Task: estimate the rVV10 result for SSeW (P-6m2, #187) ([1-100], [0001] shear strain component = +1.2%).
Answer: E_strained − E_unstrained 0.130 meV/atom and shear stress 0.174 GPa

Task: estimate the r2SCAN result for GePdTa (Pnma, #62).
Answer: Ta 5d contribution to N(EF) in states per eV per Ta atom 0.85, Pd 4d contribution to N(EF) in states per eV per Pd atom 0.35, Ge 4s contribution to N(EF) in states per eV per Ge atom 0.012 and Ge 4p contribution to N(EF) in states per eV per Ge atom 0.22

Task: estimate the r2SCAN+rVV10 result for AlAs3Cl4S5 (P21/m, #11).
Answer: electron band mass 3.20 m₀

Task: estimate the HSE06 result for Pd2NiGa (P4/mmm).
Answer: wavenumber of the lowest-lying optical phonon at the Brillouin zone centre (negative if imaginary) 114.9 1/cm

Task: estimate the r2SCAN result for Cl9KMn2Tl3 (P-3m1, #164).
Answer: Curie temp. 197 K, MFA critical temperature Tc 453 K and TCW 453 K

Task: estimate the r2SCAN result for CuYS2 (Pnma).
Answer: wavenumber of the lowest-lying optical phonon at the Brillouin zone centre (negative if imaginary) 30.92 1/cm, average lattice thermal conductivity at room temperature 2.344 W/mK and orientation-averaged phonon thermal conductivity at room temperature for isotopically pure material 2.349 W/mK

Task: estimate the HSE06 result for Ag2CrF8Ga (Cmmm, #65).
Answer: heat of formation -2.29 eV/atom

Task: estimate the r2SCAN result for Au6Pd2Ta (C2/m, #12).
Answer: Ta–Pd nearest-neighbor distance 2.79 Å, Pd–Au nearest-neighbor distance 2.81 Å and NN Au–Au separation 2.82 Å

Task: estimate the r2SCAN+rVV10 result for SrTl(110) (Pm-3m) on an InSb(110) (F-43m) substrate (remark: this method failed a lab check: work of separation).
Answer: ideal work of separation 1.06 J m-2

Q: What does r2SCAN+rVV10 give for CdCs2Se4Sn (I-42m, #121)?
A: The principal EFG component Vzz at the Cs site is 8.69 ×10²¹ V/m², the EFG asymmetry parameter η at the Cs site is 0.39, the Cs quadrupolar coupling constant CQ (absolute value) is 0.721 MHz, the highest ν_NQR(Cs) is 0.152 MHz, the principal EFG component Vzz at the Cd site is -6.05 ×10²¹ V/m² and the EFG asymmetry parameter η at the Cd site is 0.00.

Q: What does HSE06 give for C12H8Cl2N4Ni (Fdd2, #43)?
A: The calculated Eg is 3.41 eV.

Q: What does r2SCAN give for NbWMoCr (F-43m)?
A: The μ_0M_s is 0.014 T and the spin polarisation P(EF) is 2 %.